Calculated properties

ordered Ti0.5Hf0.5C (R-3m, #166) / MACE-MPA-0 (machine-learned potential) / conventional cell volume (hexagonal axes, 12 atoms): 137.5 Å³
W2Ni3P (P63/mmc, #194) / DFT (r2SCAN) / conventional cell volume: 141.8 Å³ / number of formula units Z: 2
FeB-type TiSi (Pnma, #62) / DFT (r2SCAN) / conventional cell volume: 117.9 Å³ / number of atoms in the cell: 8
Ba4Ra2As3I3 (P-1, #2) / SOGGA / conventional cell volume: 491.0 Å³ / number of formula units Z: 1 / volume per atom: 40.92 Å³
Cu2NiO2 (P-3m1, #164) / hybrid DFT (HSE06) / conventional cell volume: 50.40 Å³ / number of formula units Z: 1 / volume per atom: 10.08 Å³
In3AlN4 (P3m1, #156) / PET-OMat-S (machine-learned potential) / conventional cell volume: 117.4 Å³ / number of formula units Z: 1
Sc5PtNi4 (P4/mmm) / DFT-PBEsol / conventional cell volume: 156.7 Å³ / number of formula units Z: 1
CsB2F7 (Imm2, #44) / DFT-PBE / conventional cell volume: 414.2 Å³ / number of formula units Z: 2
CdCl2 (R-3m, #166) / r2SCAN+D3(BJ) / conventional cell volume (hexagonal axes): 446.9 Å³ / number of atoms in the cell: 18 / volume per atom: 24.83 Å³
BaHfP2 (C2/m) / SevenNet-l3i5 (machine-learned potential) / conventional cell volume: 200.3 Å³ / number of atoms in the cell: 8
YAgGa (C2/m, #12) / DFT (r2SCAN) / conventional cell volume (12 atoms): 252.0 Å³
Nb2GaC (R-3m, #166) / DFT-PBEsol / conventional cell volume (hexagonal axes, 12 atoms): 171.7 Å³ / volume per atom: 14.31 Å³
TlAgTe2 (I-4m2) / DFT-PBEsol / conventional cell volume: 223.8 Å³ / number of formula units Z: 2 / volume per atom: 27.97 Å³
LiGaSSe (R3m) / r2SCAN+D3(BJ) / conventional cell volume (hexagonal axes, Z = 6): 460.3 Å³ / volume per atom: 19.18 Å³
InGa2PAs2 (I-4m2, #119) / DFT-PBEsol / conventional cell volume (12 atoms): 281.9 Å³
Na2LiBa3SbBi2 (Amm2, #38) / BEEF-vdW / conventional cell volume: 655.2 Å³ / number of atoms in the cell: 18 / volume per atom: 36.40 Å³
KCo7AlAs24 (R3, #146) / DFT (r2SCAN) / conventional cell volume (hexagonal axes): 1732 Å³ / number of formula units Z: 3
In2Al2N3Sb (Pm, #6) / DFT-PBEsol / conventional cell volume (8 atoms): 132.1 Å³
Sr2CdBi2 (Cmc21, #36) / MS0 / conventional cell volume (Z = 4): 711.0 Å³
Hf4Ni4BiSb3 (Amm2, #38) / rVV10 / conventional cell volume: 524.0 Å³ / number of formula units Z: 2
Cs2Li2HfS4 (C222, #21) / DFT (r2SCAN) / conventional cell volume (Z = 2): 520.0 Å³ / volume per atom: 28.89 Å³
Ni3MgO4 (Pm-3n) / PET-OMat-S (machine-learned potential) / conventional cell volume: 156.3 Å³ / number of formula units Z: 2
LaRhAsF (P4/nmm, #129) / DFT (r2SCAN) / conventional cell volume (Z = 2): 142.2 Å³
Be5Sc (P6/mmm, #191) / DFT-PBEsol / conventional cell volume: 61.45 Å³ / number of atoms in the cell: 6
CaZn2BiSb (P3m1, #156) / HSE06+D3 / conventional cell volume: 124.9 Å³ / number of atoms in the cell: 5 / volume per atom: 24.98 Å³
CoIr14Ga15Al (R3m, #160) / DFT (r2SCAN) / conventional cell volume (hexagonal axes): 1295 Å³ / number of formula units Z: 3
Pb3SnTi2O9 (Cmmm, #65) / DFT-PBEsol / conventional cell volume (Z = 2): 376.8 Å³ / volume per atom: 12.56 Å³
SnGe3 (I-42d, #122) / DFT (LDA) / conventional cell volume: 403.9 Å³ / number of formula units Z: 4
NiCr2Se2S2 (C2/m, #12) / DFT (r2SCAN) / conventional cell volume (14 atoms): 244.9 Å³ / volume per atom: 17.49 Å³
BaPdGa (P213, #198) / DFT (r2SCAN) / conventional cell volume (Z = 4): 327.4 Å³
BP (Fmm2, #42) / DFT (LDA) / conventional cell volume: 127.4 Å³ / number of formula units Z: 4
NiP2Se7 (P212121, #19) / r2SCAN+rVV10 / conventional cell volume (Z = 4): 970.8 Å³ / volume per atom: 24.27 Å³